DFT results

r2SCAN meta-GGA predicts that Pd5Ge2 (C2/c) has a free-carrier plasma energy without interband screening of 3.33 eV, a minimum unscreened ħω_p over polarizations of 2.76 eV, a localised surface plasmon Q factor (−ε1/ε2) for 633 nm light of 0.17, a percentage of solar radiation absorbed by an opaque slab of 41 %, a luminous transmittance T_lum for a 10 nm thin film of 27 % and a hyperbolic window width of 0.00 eV.

r2SCAN+rVV10 gives Ag3S4Ti (P-43m, No. 215) a free-carrier plasma energy without interband screening of 2.13 eV, a first (lowest) plasmon energy of 0.93 eV, an extent of the optically clear region above the plasmon energy of 0.51 eV, a percentage of solar radiation absorbed by an opaque slab of 79 %, a luminous transmittance T_lum for a 10 nm thin film of 90 % and a mean interband ε″ (800–2500 nm) of 0.66.